According to DFT (r2SCAN), trigonal ScTiIrO₆ (P3̄1c, No. 163) has a modulus of the titanium nuclear quadrupole coupling e²Qq/h of 5.17 MHz, a highest pure quadrupole resonance frequency of titanium of 1.11 MHz, a zz component of the O electric-field-gradient tensor in its principal axis system of 7.00 ×10²¹ V/m², an O-site field-gradient asymmetry parameter of 0.14, a modulus of the oxygen nuclear quadrupole coupling e²Qq/h of 4.33 MHz and a highest pure quadrupole resonance frequency of oxygen of 1.29 MHz.
At the DFT (r2SCAN) level, Ca3In2O6 (Pmc21) (remark: signs depend on the cell's orientation) shows a piezoelectric stress constant (e15) of 0.01 C m⁻², a piezoelectric stress constant (e24) of -0.09 C m⁻², a piezoelectric stress constant (e31) of 0.06 C m⁻², a piezoelectric stress constant (e32) of -0.33 C m⁻² and a piezoelectric stress constant (e33) of -0.98 C m⁻².
At the DFT (r2SCAN) level, cubic Mg₃Ni₂₀B₆ (Fm3̄m, No. 225) shows a compression modulus of 215 GPa.
According to r²SCAN+rVV10, monoclinic CsTl₃In₂I₆ (C2/m, No. 12) has a mean atoms-in-molecules (AIM) basin volume for Cs of 39.2 Å³, a mean atoms-in-molecules (AIM) basin volume for Tl of 34.5 Å³, a mean atoms-in-molecules (AIM) basin volume for In of 33.6 Å³ and a mean atoms-in-molecules (AIM) basin volume for I of 52.4 Å³.
At the DFT (r2SCAN) level, triclinic CdC₇H₂O₆·3H₂O (P1, No. 1) shows an effective electron mass at 15° to the [11̄0] direction of 3.2 m_0, an effective electron mass at 20° to the [110] direction of 10 m_0 and an electron effective mass at 13° from the normal to the ab plane of 11 m_0.
At the DFT (r2SCAN) level, monoclinic Sc₆As₂Te₃S (C2/m, No. 12) shows an interband part of Im ε(ω) at a photon energy of 3 eV of 7.5 and an interband part of Im ε(ω) at a photon energy of 5 eV of 8.4.
According to DFT (r2SCAN), tetragonal TiTaSn (I4/mmm, No. 139) has an interband part of Im ε(ω) at a photon energy of 0.5 eV of 72, an interband part of Im ε(ω) at a photon energy of 0.75 eV of 49, an interband part of Im ε(ω) at a photon energy of 1 eV of 42, an interband part of Im ε(ω) at a photon energy of 1.25 eV of 29, an interband part of Im ε(ω) at a photon energy of 1.5 eV of 23 and an interband part of Im ε(ω) at a photon energy of 2 eV of 16.
According to DFT (PBEsol), a film with its surfaces parallel to the (100) planes of RuZn₃ (roughly 7 Å in thickness, outermost Zn sites occupied by Li) has a magnetization M of 0.1 μB/atom.
At the DFT (r2SCAN) level, tetragonal Zr₂Pt₂Ge (P4/mbm, No. 127) shows a bare plasma frequency ωpl of 4.45 eV, a square root of the mean-square Fermi velocity of 6.00 ×10⁵ m/s, a ρ0 × λ of 15.4 ×10⁻¹⁶ Ω m², an ωp,min of 3.29 eV, a ħω_p (max) of 6.15 eV and a figure of merit ρλ along the optimal transport axis of 8.29 ×10⁻¹⁶ Ω m².
At the BEEF-vdW level, cubic Rb₄ClBr₃ (Pm3̄m, No. 221) (uniaxial [110] strain of +2.4%) shows a frequency of the lowest Γ-point optical mode (negative values denote imaginary frequencies) of 29.26 cm-1.
At the DFT (r2SCAN) level, Na2RhSnO6 (P21/c) shows a magnetization M of 0.0 μB/atom.
According to DFT (r2SCAN), orthorhombic ScNi₅P₂ (Immm, No. 71) has a V/N of 12 A^3/atom.
According to r²SCAN + spin-orbit coupling, tetragonal YMn₄Si₂ (P4₂/mnm, No. 136) has a magneto-crystalline anisotropy energy density K_MCA of -0.62 MJ/m³ and an anisotropy energy E_ani of -0.11 meV per magnetic atom.
According to r²SCAN+rVV10, C12H8CoN2O6 (C2/c) has an average electron effective mass of 6.80 m_0.
At the DFT (r2SCAN) level, monoclinic Y₄Ta₂In₃C₃ (C2/c, No. 15) shows a product of resistivity and electron mean free path along the least favourable axis of 97.7 ×10⁻¹⁶ Ω m².
According to DFT (r2SCAN), AgHF2 (P63/mmc) (+0.8% biaxial strain in the (0001) plane) has a calculated E_gap of 2.0 eV.
According to DFT (r2SCAN), hexagonal SnNb₃S₆ (P6₃/mcm, No. 193) has a calculated E_gap of 0.0 eV.
According to r²SCAN+rVV10, monolayer WSe2 on NbN(100) has an interlayer distance of 2.96 angstrom, a WF of the contact of 3.12 eV and a vacuum level (VL) shift due to the added sheet of 0.722 eV.
At the r²SCAN with HSE06 band edges level, a Zrᵢ center in cubic Mg₆ZrO₈ (Fm3̄m, No. 225) (in the growth limit that most favours this defect) (remark: further charges may be stable; The perfect crystal gains by a distortion that a defect or a carrier set off in another calculation, so it is probably unstable at 0 K, and these numbers are for the undistorted form) shows a formation energy with the Fermi level at midgap of -3.46 eV.
According to r²SCAN+rVV10, diindium pentatelluride(I) has a mean atoms-in-molecules (AIM) basin volume for In of 22.8 Å³ and a mean atoms-in-molecules (AIM) basin volume for Te of 40.0 Å³.
At the r²SCAN+rVV10 level, amorphous Si₂₇.₁Al₁₀O₅₀.₃N₁₂.₆ (remark: a learned potential made the glass) shows an ε∞ of 2.66 and a static permittivity εs of 5.50.
At the DFT (r2SCAN) level, tetragonal Zn₂SnS₄ (I4̄2m, No. 121) (T/K = 300) shows a 100 × F_cubic/F_harmonic at classical thermal displacements of 18, a four-phonon percentage of the total scattering rate of heat-carrying phonons of 9 and a percentage of lattice thermal conductivity from wave-like tunnelling of 1.
According to r²SCAN+rVV10, orthorhombic K₂OsCOBr₅(011) surface (Pnma, No. 62) (O termination above KBr) has a local moment on the osmium atoms nearest the surface of 0.43 μB.
According to hybrid DFT (HSE06), tetragonal Sc₂VAsO₈ (I4̄, No. 82) (uniaxial [001] strain of +1%) has a unit-cell parameter a of 4.819 angstrom, a lattice constant c of 10.79 angstrom, a ρ of 4.558 g/cm^3, a mean nearest-neighbor separation of 1.789 angstrom, a minimum first-shell distance around Sc of 2.167 angstrom and a maximum first-shell bond length around scandium of 2.315 angstrom.